First-principles data

monoclinic As2BaIn2 (#10), (210)-oriented surface by DFT (r2SCAN) => E_surf 0.42 J/m²
Fddd TiGe2(001) on Fm-3m CaSe(100) by r2SCAN+rVV10 with HSE06 band edges (remark: this method failed a lab check: a barrier's change between two metals on one substrate) => n-type barrier height 1.02 eV, p-type barrier height 1.83 eV
Zr2S3Se (Fmm2), at 4 GPa by r2SCAN+D3(BJ) => average volume per atom 18.0 Å^3/atom
CsCl4 (P21/c) by r2SCAN+rVV10 => B/G 2.39, speed of longitudinal sound waves 2.55 km/s, transverse elastic wave velocity vt 1.32 km/s, mean sound speed 1.48 km/s, characteristic Debye temperature Θ 141 K, theoretical minimum κL 0.29 W m-1 K-1